Calculated properties

crystal & space group & method & result \\
\hline
manganese cobalt silicide Mn$_3$Co$_4$Si & I4/mmm, tetragonal & DFT (r2SCAN) & magnetic polarization J 1.69 T; degree of spin polarisation at the Fermi energy 99 % \\
intermetallic HfCoNiSn & F-43m, cubic & DFT (r2SCAN) & V/N 15.2 Å³/atom \\